First-principles data

At the GGA-PBEsol level, calcium ferrate(VI) (I4̄) (in the CaRuO₄ lattice) shows a softest optical mode frequency at q = 0 (negative if unstable) of 118.4 cm^-1.

At the r²SCAN shifted to the HSE06 gap level, LiCeCuP₂ (P3m1) shows a theoretical absorption edge offset above E_g of 0.33 eV, a photon energy at which the direct absorption coefficient reaches 10 μm⁻¹ of 1.65 eV, a direct contribution to the absorption coefficient at 589 nm of 39 per μm and a maximum theoretical PV efficiency for a 0.5-micrometer-thick absorber (direct absorption only) of 23.4 %.